DFT results

[r²SCAN+DMFT at 600 K with a fixed double counting] ThCr2Si2-type LaCo2Si2 (I4/mmm): magnetic-ion share of the DMFT DOS at the gap edge where that share is smaller (0 if gapless or if a wide band sets the gap) = 0.00 %